First-principles data

NaBS2 (R-3c), Si on B's site; r2SCAN with HSE06 band edges; zero-phonon line energy E$_{ZPL}$ for capture of a hole by the defect with charge 0 1.86 eV; d$_{FC}$ (hole capture, initial charge state 0) 1.30 eV; mean phonon energy of the q → q + 1 hole-capture transition with q = 0 29 meV; lower bound to the Huang-Rhys S factor for hole capture at a centre in charge state 0 45.2; classical barrier for nonradiative hole capture in charge state 0 0.06 eV
chalcopyrite CdSiAs$_2$, interstitial arsenic (As$_{\mathrm{i}}$); r2SCAN with HSE06 band edges; zero-phonon line energy E$_{ZPL}$ for capture of a hole by the defect with charge 0 0.83 eV; d$_{FC}$ (hole capture, initial charge state 0) 0.50 eV
orthorhombic TlCuThSe$_3$ (Cmcm), substitutional magnesium on the copper site (Mg$_{\mathrm{Cu}}$); r2SCAN+rVV10 with HSE06 band edges (remark: further charges may be stable); zero-phonon line energy E$_{ZPL}$ for capture of a hole by the defect with charge 0 2.02 eV; d$_{FC}$ (hole capture, initial charge state 0) 0.34 eV; mean phonon energy of the q → q + 1 hole-capture transition with q = 0 16 meV; lower bound to the Huang-Rhys S factor for hole capture at a centre in charge state 0 20.9; classical barrier for nonradiative hole capture in charge state 0 2.11 eV; emission maximum assuming radiative hole capture by a center of charge 0 1.68 eV
InAlTe3 (Cc), Te on Al's site; r2SCAN+rVV10 with HSE06 band edges (remark: further charges may be stable); zero-phonon line energy E$_{ZPL}$ for capture of an electron by the defect with charge 0 0.89 eV; relaxation energy E$_{rel}$ (electron capture, initial charge 0) 0.27 eV; ⟨ħω⟩ (e⁻ capture, initial q = 0) 17 meV; lower bound on the Huang–Rhys factor S for electron capture in charge state 0 16.2; classical electron capture barrier for charge state 0 0.36 eV; PL peak position for radiative electron capture by the 0 charge state 0.62 eV